Within r2SCAN+rVV10, the Si2CN4 (100)/cubic CdSe (110) interface is found to have a work of separation of 0.61 J/m², a shortest distance across of 2.23 Å and an interface dipole of 0.21 eV.
the Cu2MgSiS4 (010)/SrTiO3 (100) interface was studied in r2SCAN+rVV10, where its work of separation equals 0.558 J/m², its shortest distance across equals 1.97 Å and its interface dipole equals 0.146 eV.